First-principles data

WPt3 in #221, using the WNi3 cell parameters by r²SCAN+SOC → density of states within about 0.2 eV of the Fermi level 0.966 states/eV per atom